Simulation summary

Task: estimate the r2SCAN result for Ga2Ni6Sc3 (Im-3m).
Answer: energy above hull 0.0 meV/atom, cohesive energy 4.73 eV/atom, states at Fermi level 0.57 per eV per atom, unenhanced Sommerfeld coefficient 14.7 mJ/(mol K²) and density 6.68 g/cm³

Task: estimate the r2SCAN result for Y2Zn3Ge (Pmm2).
Answer: energy above hull 37 meV/atom, cohesive energy 3.34 eV/atom, states at Fermi level 0.51 per eV per atom, unenhanced Sommerfeld coefficient 7.26 mJ/(mol K²) and density 6.09 g/cm³